Computed values

Calculations on GaLiSi₂O₆ (Ibam) with r2SCAN meta-GGA yield a unit cell volume (Z = 4) of 528.0 Å³ and a volume per atom of 13.20 Å³. Calculations on Cu₂BaS₂ (I4/mmm) with MACE-MPA-0 (machine-learned potential) yield a unit cell volume (10 atoms) of 197.7 Å³.